With DFT-r2SCAN, we obtain for orthorhombic TiMnP (Pnma, No. 62) a calculated bandgap of 0.00 eV.